First-principles data

Calculations on Al2AuFe (space group P4/mmm, tetragonal) with r2SCAN yield an average spin moment per Fe atom including induced moments of 1.18 μB.

With r2SCAN, we obtain for Rh2MnK2S6 (space group C2/m, monoclinic) an average spin moment per Mn atom including induced moments of 3 μB.

Calculations on VMnNaCl6 (space group P-31c, trigonal) with r2SCAN+U yield an average spin moment per Mn atom including induced moments of 5 μB and an average spin moment per V atom including induced moments of 2 μB.

With r2SCAN, we obtain for SrAgGe2O6 (space group C2/c) an average spin moment per Ag atom including induced moments of 1 μB.

With r2SCAN+rVV10, we obtain for K2PtCl6-type cesium hexachlorotechnetate an average spin moment per Tc atom including induced moments of 3 μB.

With r2SCAN, we obtain for brownmillerite-type GaMnSr2O5 an average spin moment per Mn atom including induced moments of 3.89 μB.

Calculations on silver chromium disulfide (space group R3m, rhombohedral) with r2SCAN yield an average spin moment per Cr atom including induced moments of 3 μB.

With r2SCAN, we obtain for Gd2SeCl4 (space group C2/c) an average spin moment per Gd atom including induced moments of 7 μB.

With r2SCAN, we obtain for TiCrGe (space group I4/mmm) (remark: The state that began with all its spins parallel has moments of quite other sizes, and lies 281 meV per spin above this order in r2SCAN, which is far less than in the model. So its spins don't follow the model, and none of these values can be relied on) an average spin moment per Cr atom including induced moments of 2.7 μB.

Calculations on CrK2OF5 (space group Cmcm, orthorhombic) with r2SCAN+U yield an average spin moment per Cr atom including induced moments of 1 μB.

Calculations on CrOCl (space group Pmmn) with r2SCAN+U+rVV10 yield an average spin moment per Cr atom including induced moments of 3 μB.

Calculations on Cs3BaTc2O8 (space group P-3m1) with r2SCAN yield an average spin moment per Tc atom including induced moments of 1.5 μB.

With r2SCAN+U+rVV10, we obtain for In2MnCsCl5 (space group I4/mcm, tetragonal) an average spin moment per Mn atom including induced moments of 5 μB.

Calculations on FeNa3O3 (space group P21/c, monoclinic) with r2SCAN yield an average spin moment per Fe atom including induced moments of 4.78 μB.

Calculations on SrEuCN2Br2 (space group Cm, monoclinic) with r2SCAN+U yield an average spin moment per Eu atom including induced moments of 6.99 μB.

Calculations on TiMnS3 (space group R-3, rhombohedral) with r2SCAN yield an average spin moment per Mn atom including induced moments of 4.91 μB.

Calculations on CrScC2 (space group P63/mmc, hexagonal) with r2SCAN yield an average spin moment per Cr atom including induced moments of 1.2 μB.

Calculations on InAg2F6 (space group P42/mnm, tetragonal) with r2SCAN yield an average spin moment per Ag atom including induced moments of 0.50 μB.

Calculations on VAl3Mg2S8 (space group R-3m, rhombohedral) with r2SCAN yield an average spin moment per V atom including induced moments of 2 μB.

With r2SCAN, we obtain for Ta3CrCa3N8 (space group R-3m, rhombohedral) an average spin moment per Cr atom including induced moments of 3 μB.

Calculations on AgKRb2F6 (space group I4/m, tetragonal) with r2SCAN yield an average spin moment per Ag atom including induced moments of 2 μB.

With r2SCAN+U, we obtain for K2FeF4 (space group I4/mmm) an average spin moment per Fe atom including induced moments of 4 μB.

Calculations on C14H18Cu2N2O14 (space group P-1, triclinic) with r2SCAN+rVV10 yield an average spin moment per Cu atom including induced moments of 1 μB.

With r2SCAN+U, we obtain for ZnVF5 (space group P21/c) an average spin moment per V atom including induced moments of 2 μB.

With r2SCAN, we obtain for CoVTa (space group Imma, orthorhombic) an average spin moment per Co atom including induced moments of 0.85 μB.

With r2SCAN+U, we obtain for Sc2FeBiO6 (space group R3, rhombohedral) an average spin moment per Fe atom including induced moments of 5 μB.